## Rh2IrIn3 [Cmmm]
DFT-r2SCAN results
optical absorption per unit volume of a small spherical particle in water between 400 and 700 nm: 18 μm²/μm³
optical absorption per unit volume of a small spherical particle in water between 700 and 1350 nm: 7.3 μm²/μm³

## RuSe [P4/nmm]
r2SCAN+rVV10 results
optical absorption per unit volume of a small spherical particle in water between 400 and 700 nm: 11 μm²/μm³
optical absorption per unit volume of a small spherical particle in water between 700 and 1350 nm: 3.7 μm²/μm³

## Zr2Pt9Al [P4/mmm]
DFT-r2SCAN results
optical absorption per unit volume of a small spherical particle in water between 400 and 700 nm: 8.1 μm²/μm³
optical absorption per unit volume of a small spherical particle in water between 700 and 1350 nm: 2.5 μm²/μm³

## LaAg2Sn2 [C2/m]
DFT-r2SCAN results
optical absorption per unit volume of a small spherical particle in water between 400 and 700 nm: 15 μm²/μm³
optical absorption per unit volume of a small spherical particle in water between 700 and 1350 nm: 5.2 μm²/μm³

## Y7In3C2 [Cmmm]
DFT-r2SCAN results
optical absorption per unit volume of a small spherical particle in water between 400 and 700 nm: 14 μm²/μm³
optical absorption per unit volume of a small spherical particle in water between 700 and 1350 nm: 4.1 μm²/μm³

## Hf3AsN [Cmcm]
DFT-r2SCAN results
optical absorption per unit volume of a small spherical particle in water between 400 and 700 nm: 16 μm²/μm³
optical absorption per unit volume of a small spherical particle in water between 700 and 1350 nm: 4.6 μm²/μm³

## YSc3 [P63/mmc]
DFT-r2SCAN results
optical absorption per unit volume of a small spherical particle in water between 400 and 700 nm: 18 μm²/μm³
optical absorption per unit volume of a small spherical particle in water between 700 and 1350 nm: 6.0 μm²/μm³

## Pd6Ag2BP [R-3]
DFT-r2SCAN results
optical absorption per unit volume of a small spherical particle in water between 400 and 700 nm: 16 μm²/μm³
optical absorption per unit volume of a small spherical particle in water between 700 and 1350 nm: 5.4 μm²/μm³

## CaGaSn2 [I4/mmm]
DFT-r2SCAN results
optical absorption per unit volume of a small spherical particle in water between 400 and 700 nm: 9.3 μm²/μm³
optical absorption per unit volume of a small spherical particle in water between 700 and 1350 nm: 3.6 μm²/μm³

## ScPd12Sn3 [P4/mmm]
DFT-r2SCAN results
optical absorption per unit volume of a small spherical particle in water between 400 and 700 nm: 13 μm²/μm³
optical absorption per unit volume of a small spherical particle in water between 700 and 1350 nm: 3.1 μm²/μm³

## ScZnIn2 [Ama2]
DFT-r2SCAN results
optical absorption per unit volume of a small spherical particle in water between 400 and 700 nm: 14 μm²/μm³
optical absorption per unit volume of a small spherical particle in water between 700 and 1350 nm: 3.3 μm²/μm³

## TiIrCuZn [F-43m]
DFT-r2SCAN results
optical absorption per unit volume of a small spherical particle in water between 400 and 700 nm: 11 μm²/μm³
optical absorption per unit volume of a small spherical particle in water between 700 and 1350 nm: 6.7 μm²/μm³

## Ba2RhPt [Amm2]
DFT-r2SCAN results
optical absorption per unit volume of a small spherical particle in water between 400 and 700 nm: 14 μm²/μm³
optical absorption per unit volume of a small spherical particle in water between 700 and 1350 nm: 5.3 μm²/μm³

## PrGa2Al2 [I4/mmm]
DFT-r2SCAN results
optical absorption per unit volume of a small spherical particle in water between 400 and 700 nm: 12 μm²/μm³
optical absorption per unit volume of a small spherical particle in water between 700 and 1350 nm: 3.9 μm²/μm³

## Cu5SiSb [P4/mmm]
DFT-r2SCAN results
optical absorption per unit volume of a small spherical particle in water between 400 and 700 nm: 14 μm²/μm³
optical absorption per unit volume of a small spherical particle in water between 700 and 1350 nm: 8.5 μm²/μm³

## Ag3Zn2Al6 [R-3m]
DFT-r2SCAN results
optical absorption per unit volume of a small spherical particle in water between 400 and 700 nm: 6.4 μm²/μm³
optical absorption per unit volume of a small spherical particle in water between 700 and 1350 nm: 1.3 μm²/μm³

## Pt7InSi2 [I4/mmm]
DFT-r2SCAN results
optical absorption per unit volume of a small spherical particle in water between 400 and 700 nm: 15 μm²/μm³
optical absorption per unit volume of a small spherical particle in water between 700 and 1350 nm: 4.4 μm²/μm³

## HfCrAl6 [P4/mmm]
DFT-r2SCAN results
optical absorption per unit volume of a small spherical particle in water between 400 and 700 nm: 11 μm²/μm³
optical absorption per unit volume of a small spherical particle in water between 700 and 1350 nm: 4.5 μm²/μm³

## Pd3Te2 [Ibam]
DFT-r2SCAN results
optical absorption per unit volume of a small spherical particle in water between 400 and 700 nm: 23 μm²/μm³
optical absorption per unit volume of a small spherical particle in water between 700 and 1350 nm: 5.2 μm²/μm³

## LaRhGa11 [C2/m]
DFT-r2SCAN results
optical absorption per unit volume of a small spherical particle in water between 400 and 700 nm: 8.3 μm²/μm³
optical absorption per unit volume of a small spherical particle in water between 700 and 1350 nm: 2.3 μm²/μm³

## Nb6SnSb [Amm2]
DFT-r2SCAN results
optical absorption per unit volume of a small spherical particle in water between 400 and 700 nm: 11 μm²/μm³
optical absorption per unit volume of a small spherical particle in water between 700 and 1350 nm: 3.7 μm²/μm³

## Sc4AuS2 [Cmcm]
DFT-r2SCAN results
optical absorption per unit volume of a small spherical particle in water between 400 and 700 nm: 25 μm²/μm³
optical absorption per unit volume of a small spherical particle in water between 700 and 1350 nm: 7.2 μm²/μm³

## GeSi2P4 [P-42m]
DFT-r2SCAN results
optical absorption per unit volume of a small spherical particle in water between 400 and 700 nm: 3.3 μm²/μm³
optical absorption per unit volume of a small spherical particle in water between 700 and 1350 nm: 0.93 μm²/μm³

## MoGa5 [P6322]
DFT-r2SCAN results
optical absorption per unit volume of a small spherical particle in water between 400 and 700 nm: 6.6 μm²/μm³
optical absorption per unit volume of a small spherical particle in water between 700 and 1350 nm: 2.9 μm²/μm³

## Ba3Ga2Si3 [Cmcm]
DFT-r2SCAN results
optical absorption per unit volume of a small spherical particle in water between 400 and 700 nm: 15 μm²/μm³
optical absorption per unit volume of a small spherical particle in water between 700 and 1350 nm: 8.1 μm²/μm³

## ZrAgZnIn [Pmmm]
DFT-r2SCAN results
optical absorption per unit volume of a small spherical particle in water between 400 and 700 nm: 16 μm²/μm³
optical absorption per unit volume of a small spherical particle in water between 700 and 1350 nm: 8.6 μm²/μm³

## Nb2InC MAX phase [P63/mmc]
DFT-r2SCAN results
optical absorption per unit volume of a small spherical particle in water between 400 and 700 nm: 10 μm²/μm³
optical absorption per unit volume of a small spherical particle in water between 700 and 1350 nm: 6.1 μm²/μm³

## LaNi2Cu [R-3m]
DFT-r2SCAN results
optical absorption per unit volume of a small spherical particle in water between 400 and 700 nm: 14 μm²/μm³
optical absorption per unit volume of a small spherical particle in water between 700 and 1350 nm: 4.1 μm²/μm³

## TiAl [Cmcm]
DFT-r2SCAN results
optical absorption per unit volume of a small spherical particle in water between 400 and 700 nm: 15 μm²/μm³
optical absorption per unit volume of a small spherical particle in water between 700 and 1350 nm: 6.3 μm²/μm³

## Hf4Ru3Ir [I4/mmm]
DFT-r2SCAN results
optical absorption per unit volume of a small spherical particle in water between 400 and 700 nm: 12 μm²/μm³
optical absorption per unit volume of a small spherical particle in water between 700 and 1350 nm: 6.5 μm²/μm³

## CaZnSb2 [Pnma]
r2SCAN+rVV10 results
optical absorption per unit volume of a small spherical particle in water between 400 and 700 nm: 8.5 μm²/μm³
optical absorption per unit volume of a small spherical particle in water between 700 and 1350 nm: 5.1 μm²/μm³

## Ba4BiOTe [Cmcm]
r2SCAN+rVV10 results
optical absorption per unit volume of a small spherical particle in water between 400 and 700 nm: 10 μm²/μm³
optical absorption per unit volume of a small spherical particle in water between 700 and 1350 nm: 7.3 μm²/μm³